Calculated properties

| formula | symmetry | theory | result |
|---|---|---|---|
| CuYSrSe<sub>3</sub> | Cmcm | r²SCAN | conventional cell volume (24 atoms) 588.2 Å³ |
| Mn<sub>2</sub>TeS<sub>6</sub> | C2/m | r²SCAN+rVV10 | unit-cell volume (18 atoms) 371.9 Å³ |
| Co3Ni4Ge4 | P3m1 | PBEsol | volume of the conventional unit cell 130.7 Å³; number of atoms in the cell 11 |
| HgP | R-3m | r²SCAN | cell volume V (hexagonal axes) 290.9 Å³; number of formula units Z 6 |
| HfZr<sub>2</sub>TiSi<sub>4</sub> | Pmm2 | PBE | unit cell volume (8 atoms) 138.9 Å³ |
| tetragonal Ni<sub>12</sub>P<sub>5</sub> | - | r²SCAN | cell volume (Z = 2) 366.2 Å³; volume per atom 10.77 Å³ |
| TiNbO4 | I41/a | PBEsol | cell volume V 242.4 Å³; number of atoms in the cell 24; volume per atom 10.10 Å³ |
| NaKRbP | F-43m | SCAN+rVV10 | unit cell volume (16 atoms) 440.7 Å³ |
| Al<sub>3</sub>InAg<sub>2</sub> | Fmm2 | MACE-MPA-0 (machine-learned potential) | unit cell volume (24 atoms) 460.8 Å³ |
| TaKTe<sub>2</sub> | P6<sub>3</sub>/mmc | r²SCAN+rVV10 | volume of the conventional unit cell 220.2 Å³; number of formula units Z 2 |
| AlCsAsH | P3m1 | PET-OMat-S+D3(BJ) (machine-learned potential) | unit-cell volume (Z = 1) 98.06 Å³ |
| ZnNa<sub>2</sub>F<sub>4</sub> | I4/mmm | SG4 | unit cell volume (14 atoms) 189.6 Å³ |